Calculated properties

crystal & symmetry & system & method & work function [eV] & experiment \\
\hline
Zr$_2$NiAs (zirconium nickel arsenide) & P2$_1$/m, No. 11 & (1 1 1) surface plane, without spin polarization & r2SCAN+rVV10 & 3.9 & - \\
intermetallic HfAuCuIn(1 1 0) surface & F-43m, No. 216 & 6.9 Å slab & optB88-vdW & 4.8 & - \\
ScCo$_3$Si$_2$ (scandium cobalt silicide) & P6/mmm, No. 191 & (11-21) surface plane, terminated by Co over ScCo$_2$Si$_2$ & r2SCAN meta-GGA & 4.8 & - \\
intermetallic Zr$_3$ZnIn$_2$(0 0 1) surface & P4/mmm, No. 123 & terminated by In over Zr and In & r2SCAN meta-GGA & 4.1 & - \\
intermetallic NiAl$_3$(0 1 0) surface & C2/m, No. 12 & without spin polarization & r2SCAN meta-GGA & 4.5 & - \\
intermetallic La$_2$Ni$_2$In(1 0 0) surface & P4/mbm, No. 127 & terminated by La over Ni & r2SCAN meta-GGA & 2.5 & - \\
Sr2Ca2Al15 & R-3m & (01-12) surface & r2SCAN meta-GGA & 3.4 & - \\
YCoGe (yttrium cobalt germanide) & Pnma, No. 62 & (1 0 1) surface plane, terminated by YGe over Y & r2SCAN meta-GGA & 3.0 & - \\
intermetallic Ca$_4$AuSn$_3$(1 0 0) surface & P4/mmm, No. 123 & terminated by half a layer of Ca over AuSn$_3$ & r2SCAN meta-GGA & 2.7 & - \\
ScTi6Ru7 & R-3 & (14-50) surface & r2SCAN meta-GGA & 4.4 & - \\
intermetallic YAg$_2$Zn$_3$(10-11) surface & P6/mmm, No. 191 & terminated by half a layer of Ag over YZn$_2$ & r2SCAN meta-GGA & 3.9 & - \\
fcc Ni(1 1 0) surface & - & terminated by Ni over Ni & r2SCAN meta-GGA & 4.3 & work function 5.04 eV (fcc, single crystal, (110) face, photoemission) \\
CaRh$_2$Ge$_2$ (calcium rhodium germanide) & I4/mmm, No. 139 & (1 0 0) surface plane, 4.1 Å slab & HSE06 hybrid DFT & 4.3 & - \\
WFe2Ni & I-4m2 & (100) surface, 7.2 Å film & SOGGA & 4.7 & - \\
Ag$_3$SeF$_8$(1 1 1) surface & C222, No. 21 & terminated by F over Ag & r2SCAN meta-GGA & 6.2 & - \\
intermetallic Ti$_2$W$_5$(0001) surface & R-3m, No. 166 & terminated by Ti over W & r2SCAN meta-GGA & 3.6 & - \\
Ti$_3$Ta$_2$Ir$_3$O (titanium tantalum iridium oxide) & P6$_3$/mcm, No. 193 & (10-11) surface plane & DFT (PBEsol) & 4.0 & - \\
Th$_3$RuAsO$_5$(1 0 4) surface & P4/nmm, No. 129 & - & r2SCAN meta-GGA & 3.0 & - \\
intermetallic RhAuIn$_4$(0 0 1) surface & P4/mmm, No. 123 & terminated by half a layer of Au over 2 In & r2SCAN meta-GGA & 4.3 & - \\
intermetallic NbCoRuPt(0 0 1) surface & Pmmm, No. 47 & terminated by NbRu over CoPt & r2SCAN meta-GGA & 4.9 & - \\
V$_4$CAs$_3$(10-10) surface & P6$_3$/mmc, No. 194 & - & DFT (PBEsol) & 4.6 & - \\
intermetallic La$_5$Pb$_3$(0001) surface & P6$_3$/mcm, No. 193 & terminated by La$_3$Pb$_3$ over 2 La & r2SCAN meta-GGA & 3.4 & - \\
intermetallic ScZrCo$_2$Al(0 0 1) surface & Imm2, No. 44 & terminated by half a layer of Sc over Co$_2$Al & r2SCAN meta-GGA & 3.3 & - \\
Zr$_{10}$Al$_6$O (zirconium aluminum oxide) & P-31m, No. 162 & (0001) surface plane, terminated by 2 Zr over Zr$_3$Al$_3$ & r2SCAN meta-GGA & 3.1 & - \\